Calculated properties

According to r²SCAN, beta-barium pentafluoroaluminate has an elastic tensor component C$_{46}$ of -4.3 GPa.
According to r²SCAN, Cd$_2$Pb$_3$S$_2$Te$_3$ [R3m] (on the lattice of Cd2Hg3S2Te3) has a lowest Γ-point phonon frequency excluding acoustic modes (imaginary reported as negative) of -30.17 cm⁻¹.
At the r²SCAN level, CuPd$_2$Se$_2$ [Ibam] shows a reflectance at 450 nm of 42 %, a reflectance at 550 nm of 45 %, a reflectance at 633 nm of 53 % and a reflectance at 650 nm of 54 %.
According to r²SCAN, Y3TeSe3 [I4132] has a width of the transparency window above the lowest plasmon of 1.46 eV, a width of the photon-energy range with indefinite permittivity of 0.00 eV, a metric chroma (C*) of 10, a lightness in CIE L*a*b* colour space of 51, a red–green coordinate a* of 0.00 and a CIELAB b* of -10.
According to r²SCAN, a complex of a S dopant on an O site and a Si vacancy in low quartz (silica) (remark: S_O–v_Si(-4) may not be converged) has a (2-/4-) defect level above the top of the valence band of 5.94 eV.
At the r²SCAN level, the (210) face of VW$_4$Ge$_2$Si [I4/mcm] shows a specific surface energy of 2.24 J/m².
At the r²SCAN level, Zr$_3$Si [P4$_2$/n] (at 600 K) (remark: metallic, and in good metals electrons carry most of the heat; the lattice part leaves out scattering by electrons, so may be too high) shows a phonon thermal conductivity of 2.8 W/m-K, a monoisotopic lattice thermal conductivity of 2.9 W/m-K, a lattice thermal conductivity at a grain size of 100 nm of 2.1 W/m-K, a lattice component of thermal diffusivity of 1.4 mm²/s, a heat capacity at constant volume (C$_v$) of 1.96 MJ/(m³ K) and an anharmonic phonon linewidth as a percentage of phonon frequency (weighted by heat capacity) of 1.5.
At the r²SCAN level, Zn$_2$ScAsO$_6$ [C2/c] shows an enthalpy of formation of -2.07 eV per atom.
At the r²SCAN+rVV10 level, Rb2PmBiS4 [P2/m] shows an enthalpy of formation of -1.54 eV per atom.
According to r²SCAN, Ba2RhIr [Amm2] has a Ba 5p PDOS per atom integrated over occupied states of 6.0, an occupied Ba 5p band centre relative to E$_F$ of -13.72 eV, a Rh 4d PDOS per atom integrated over occupied states of 8.6, an occupied Rh 4d band centre relative to E$_F$ of -2.26 eV, an Ir 5d PDOS per atom integrated over occupied states of 8.4 and an occupied Ir 5d band centre relative to E$_F$ of -2.21 eV.
At the r²SCAN+U level, Li$_2$FeWO$_6$ [P1] shows a m$_e$* at 20° from c of 0.83 mₑ and an effective mass of electrons at an angle of 20° to the crystallographic a axis of 1.8 mₑ.
According to r²SCAN, Cu$_7$GaAl$_4$ [P$\bar{1}$] has an elastic tensor component C$_{44}$ of 65.0 GPa, an elastic tensor component C$_{55}$ of 77.8 GPa, an elastic tensor component C$_{66}$ of 55.4 GPa, an elastic tensor component C$_{14}$ of -0.5 GPa, an elastic tensor component C$_{15}$ of -8.9 GPa and an elastic tensor component C$_{16}$ of 7.2 GPa.
According to r²SCAN, LaIr$_2$SnAs [P4/nmm] has a shear modulus of elasticity of 54.9 GPa, an E of 146 GPa, a Poisson ratio (ν) of 0.33, a density of 11.6 g/cm3, a bulk modulus (K) of 146 GPa and a universal elastic anisotropy index of 0.09.
At the GGA-PBEsol level, ordered SrZr$_{0.5}$Ti$_{0.5}$O$_3$ [Pm] shows a V/N of 17.2 Å³ per atom.
At the mBJ level, HP3-silicon disulfide (+0.8% biaxial strain in the (001) plane) shows a calculated lowest direct bandgap of 4.278 eV.
According to r²SCAN+rVV10, C$_{12}$H$_{20}$ [P$\bar{1}$] has a distance to the convex hull of 68 meV atom⁻¹, a crystal binding energy relative to isolated atoms of 4.48 eV per atom and a density of 1.19 g/cm3.